PBEsol+DMFT at 600 K with J = 0.9 eV and a fixed double counting predicts that Al₂CoFe (No. 10) (j: 0.9, double counting: fixed, bands: pbesol, kelvin: 600) has a minimum of the magnetic-ion character at the VBM and at the CBM (DMFT, 0 if gapless or if the gap is set by a wide band) of 0.00 %.